Calculated properties

tetragonal Ba$_{2}$Sc$_{2}$O$_{5}$ (P4/mmm) was studied in r²SCAN, where its electronic dielectric constant equals 4.14, its phonon contribution to the static permittivity equals 22.1, its index of refraction equals 2.04, its optical birefringence equals 0.022, its reflectance R (hν < E$_{g}$) equals 0.116 and its electronic polarizability α$_{e}$ equals 17.2 Å³ per formula unit.

the MgTe$_{2}$(100)/CuAlTe$_{2}$(110) interface was studied in r2SCAN+rVV10 with HSE06 band edges, where its valence band offset of MgTe$_{2}$ with respect to CuAlTe$_{2}$ equals -0.361 eV and its conduction band offset of MgTe$_{2}$ with respect to CuAlTe$_{2}$ equals -0.730 eV.

Within r²SCAN, the 189Os Mössbauer parameters of rhombohedral Cs$_{2}$Pa$_{3}$OsO$_{12}$ (R$\bar{3}$m) is found to have an Os isomer shift relative to a ¹⁸⁹Ir source of -1.91 mm/s.

Within r²SCAN, monoclinic Li$_{3}$SmBi$_{2}$S$_{6}$ (C2/m) is found to have a valence-band separation E$_{v1}$ − E$_{v2}$ of 0.70 eV.

Within HSE, monoclinic Sc$_{3}$Ta$_{2}$NbC$_{6}$ (C2/m) is found to have a computed fundamental gap including spin–orbit effects of 0.00 eV.

tetragonal Li$_{2}$ScSbO (P4/mmm) was studied in r²SCAN, where its unscreened Drude plasma energy equals 1.35 eV, its minimum unscreened ħω_p over polarizations equals 0.91 eV, its lowest plasmon frequency equals 13.00 eV, its solar absorptivity of the opaque material equals 66 %, its T$_{lum}$ (film thickness 10 nm) equals 44 % and its hyperbolic bandwidth equals 0.00 eV.

Within HSE, triclinic Na$_{2}$CuMnBr$_{6}$ (P1) is found to have a max abs(m) in Mn atomic spheres of 4.53 μ_B and a max abs(m) in Cu atomic spheres of 0.58 μ_B.

Mg on Ga's site in Cu2Ga2Se3S (C2) was studied in HSE, where its acceptor level (-/0) above E$_{v}$ equals 0.05 eV and its acceptor level (-/0) below E$_{c}$ equals 1.49 eV.

orthorhombic GaAsO$_{3}$ (Pcca) was studied in r²SCAN, where its heat of formation equals -1.55 eV atom⁻¹.

Within rVV10, GaSb3SeTe5 (Pm) is found to have a heat of formation of -0.15 eV atom⁻¹.

Within r2SCAN+rVV10, orthorhombic SrLaAuTe$_{3}$ (Pnma) is found to have a m*$_{h}$,b of 0.26 m_e, a hole effective mass along the a axis of 1.1 m_e and an effective hole mass along the crystallographic c axis of 1.7 m_e.

tetragonal NaInGa$_{2}$S$_{4}$ (I4/m) was studied in MS1, where its electron effective mass m* equals 0.55 m_e.

Within r²SCAN, Sr3Cu2TaO9 (P-3m1) is found to have a mean atoms-in-molecules (AIM) charge on Sr of 1.64 e, a mean atoms-in-molecules (AIM) charge on Cu of 1.46 e, a mean atoms-in-molecules (AIM) charge on Ta of 2.92 e and a mean atoms-in-molecules (AIM) charge on O of -1.19 e.

Within r2SCAN + SOC, electrons in the conduction band of orthorhombic HfTi$_{2}$N$_{4}$ (Cmcm) (remark: The undoped crystal's own electrons and holes change the coefficient by 10 μV/K or more up to 10²⁰ per cm³ at 300 K, up to 10²⁰ at 600 K and up to 10²¹ at 900 K, and the second set's often at heavier doping and lower temperature too. Those values, of which some even have their sign reversed, hang on the overlap, and on giving electrons and holes the same relaxation time. r2SCAN can close a real gap. HSE06 gives these bands no gap) is found to have a maximum PF/τ at 300 K of 1.4 ×10¹⁰ W/(m K² s), a maximum PF/τ at 600 K of 4.3 ×10¹⁰ W/(m K² s) and a maximum PF/τ at 900 K of 7.9 ×10¹⁰ W/(m K² s).

Within GGA-PBEsol, tetragonal AlBP$_{2}$ (P$\bar{4}$m2) (-1.5% strain along [110], no Poisson relaxation) is found to have an energy relative to the unstrained structure of 2.087 meV per atom and a σ (uniaxial, tension positive) of -2.614 GPa.

Within r2SCAN+U, rhombohedral In$_{3}$VO$_{6}$ (R3) is found to have a heat of formation of -2.04 eV atom⁻¹.

Ga_Si at the C54-TiSi$_{2}$(010)/Si(001) interface (1.35 x 10^14 cm^-2) was studied in HSE (remark: an idealized interface; the same calculation in r2SCAN failed its lab check), where its change in n-type Schottky barrier height (doped − undoped) equals 0.04 eV.

RbGaCr2O8 (C2/m) (at 300 K) was studied in r²SCAN, where its size of cubic forces relative to harmonic forces in per cent for classical thermal motion equals 14.

Within r²SCAN, quadruple perovskite SrCu$_{3}$Ru$_{4}$O$_{12}$ is found to have a logarithmic volume derivative of the magnetic moment of 0.85 and an inverse volume compressibility of 234 GPa.

Within GGA-PBEsol, IrIn2 (I4/mcm) is found to have a DOS within ~0.2 eV of E$_{F}$ of 0.484 states/eV per atom, a G$_{VRH}$ of 44.94 GPa, a Young's modulus (Voigt–Reuss–Hill average) of 119.3 GPa, an elastic constant C$_{11}$ of 162.5 GPa, an elastic constant C$_{12}$ of 113.7 GPa and an elastic constant C$_{13}$ of 72.55 GPa.

Within r2SCAN+rVV10, trigonal ordered MoSe$_{1.5}$S$_{0.5}$ (P3m1) is found to have a computed VBM–CBM gap of 0.85 eV.

cubic Ba$_{3}$Pd$_{4}$Cu$_{4}$ (I$\bar{4}$3m) was studied in r²SCAN, where its Ba 5p orbital occupancy per atom equals 6.0, its barium 5p band centre (filled states only, Fermi level at zero) equals -13.75 eV, its Pd 4d orbital occupancy per atom equals 9.6, its palladium 4d band centre (filled states only, Fermi level at zero) equals -2.68 eV, its Cu 3d orbital occupancy per atom equals 9.8 and its copper 3d band centre (filled states only, Fermi level at zero) equals -2.30 eV.

Within rev-vdW-DF2, trigonal Ce$_{2}$GeBr$_{2}$ (P$\bar{3}$m1) (remark: doubtful: the average over energy may be far from the value at the Fermi level itself, and can even change the other way) is found to have a DOS within ~0.4 eV of E$_{F}$ of 2.916 states/eV per atom.

monoclinic lithium metavanadate was studied in an optimally tuned hybrid (PBE-based), where its computed energy difference ΔE$_{g}$ between the smallest direct and fundamental band gaps using the optimally tuned (OT) hybrid equals 0.10 eV, its tuned short-range exact-exchange admixture equals 23.0 % and its Wannier function spread (tuning orbital) equals 0.98 Å².

Al replacing Be in cubic Zn$_{3}$BeSe$_{4}$ (P$\bar{4}$3m) was studied in HSE, where its donor level (0/+) above E$_{v}$ equals 2.96 eV and its donor level (0/+) below E$_{c}$ equals 0.03 eV.

Within r²SCAN, Sr-åkermanite (Sr2MgSi2O7) (P-421m) is found to have an energy required to separate the solid into free neutral atoms of 6.11 eV atom⁻¹.

the hexagonal Mn$_{3}$N (11$\bar{2}$1) surface (P6$_{3}$22) was studied in r²SCAN, where its electron work function equals 4.07 eV.

Holes in the valence band of trigonal CaMg$_{2}$As$_{2}$ (P$\bar{3}$m1) was studied in HSE06 + SOC, where its maximum PF/τ at 300 K equals 4.8 ×10¹⁰ W/(m K² s), its maximum PF/τ at 600 K equals 18 ×10¹⁰ W/(m K² s) and its maximum PF/τ at 900 K equals 37 ×10¹⁰ W/(m K² s).

Cl₆KTl₂U (C2/m, no. 12) was studied in r2SCAN+U shifted to the HSE06 gap, where its 589 nm index of refraction with vibration direction approximately normal to (100) equals 1.84, its refractive index n$_{b}$ at 589 nm equals 1.85 and its refractive index (589 nm, 4° from c) equals 1.86.

Within r2SCAN+rVV10, Sr2LaZn2As4 (C2/m) is found to have a g(E$_{F}$) of 0.26 per eV per atom.

cubic Ni$_{5}$Zn$_{8}$ (I$\bar{4}$3m) was studied in r²SCAN, where its atomic volume equals 12.2 Å³/atom.

Zn on S's site in Zn3BeS4 (I-42m) (in the growth that favours it most) was studied in r2SCAN with HSE06 band edges, where its defect formation energy of the +2 charge state for E$_{F}$ at the valence band edge equals -0.66 eV, its defect formation energy of the +1 charge state for E$_{F}$ at the valence band edge equals 1.19 eV, its defect formation energy of the 0 charge state for E$_{F}$ at the valence band edge equals 3.34 eV, its defect formation energy of the -1 charge state for E$_{F}$ at the valence band edge equals 6.22 eV, its defect formation energy of the -2 charge state for E$_{F}$ at the valence band edge equals 9.97 eV and its defect formation energy of the -3 charge state for E$_{F}$ at the valence band edge equals 14.87 eV.